DFT results

formula  symmetry  method  result
NaAuUSe3  Cmcm  r²SCAN+rVV10  Au–Se nearest-neighbor distance 2.55 angstrom; U–Se nearest-neighbor distance 2.87 angstrom; Na–Se nearest-neighbor distance 3.11 angstrom
Ba2WS5  I4mm  r²SCAN+rVV10  W–S nearest-neighbor distance 2.13 angstrom; Ba–S nearest-neighbor distance 3.26 angstrom
KNaPtH6  P312  r²SCAN  Pt–H nearest-neighbor distance 1.63 angstrom; Na–H nearest-neighbor distance 2.28 angstrom; K–H nearest-neighbor distance 2.64 angstrom
Bi3SeS3  P2_1/m  r²SCAN+rVV10  Bi–S nearest-neighbor distance 2.66 angstrom; Bi–Se nearest-neighbor distance 3.02 angstrom
Y3Cu4Ge2  P-62m  r²SCAN  shortest Cu–Cu bond length 2.58 angstrom; Cu–Ge nearest-neighbor distance 2.69 angstrom; Y–Cu nearest-neighbor distance 2.77 angstrom
Pt3In2As  Cmcm  r²SCAN  Pt–As nearest-neighbor distance 2.54 angstrom; Pt–In nearest-neighbor distance 2.76 angstrom
Ca2RuH6  Fm-3m  r²SCAN  Ru–H nearest-neighbor distance 1.70 angstrom; Ca–H nearest-neighbor distance 2.54 angstrom
LaAgSnSe3  P2_1/m  r²SCAN+rVV10  Ag–Se nearest-neighbor distance 2.70 angstrom; Sn–Se nearest-neighbor distance 2.80 angstrom; La–Se nearest-neighbor distance 3.07 angstrom
Mg2Zr2Zn  I4/mmm  r²SCAN  Zr–Zn nearest-neighbor distance 2.89 angstrom; shortest Mg–Mg bond length 3.11 angstrom
ThIBr  P3m1  r²SCAN+rVV10  Th–Br nearest-neighbor distance 3.05 angstrom; Th–I nearest-neighbor distance 3.20 angstrom
CuMgTi(PO4)3  R3c  r²SCAN  P–O nearest-neighbor distance 1.51 angstrom; Ti–O nearest-neighbor distance 1.86 angstrom; Cu–O nearest-neighbor distance 1.91 angstrom; Mg–O nearest-neighbor distance 2.09 angstrom
Na2CaZrSe4  P2/m  r²SCAN+rVV10  Zr–Se nearest-neighbor distance 2.68 angstrom; Ca–Se nearest-neighbor distance 2.89 angstrom; Na–Se nearest-neighbor distance 2.90 angstrom
VMnCo4Si2  R-3m  r²SCAN  V–Co nearest-neighbor distance 2.41 angstrom; Co–Si nearest-neighbor distance 2.42 angstrom; Mn–Co nearest-neighbor distance 2.44 angstrom
CaZnSn  P6_3mc  r²SCAN  Zn–Sn nearest-neighbor distance 2.77 angstrom; Ca–Zn nearest-neighbor distance 3.04 angstrom
Ba2Pr2Co4O11  P2/m  r²SCAN+U  Co–O nearest-neighbor distance 1.81 angstrom; Pr–O nearest-neighbor distance 2.55 angstrom; Ba–O nearest-neighbor distance 2.78 angstrom
Cs3Y2PaS6  C2/m  r²SCAN+rVV10  Pa–S nearest-neighbor distance 2.77 angstrom; Y–S nearest-neighbor distance 2.78 angstrom; Cs–S nearest-neighbor distance 3.45 angstrom